DFT (r2SCAN) predicts that CrMgB4 (I-4m2) has a wavelength (dip in reflectance) of 390 nm and a reflectance (dip in reflectance) of 38 %.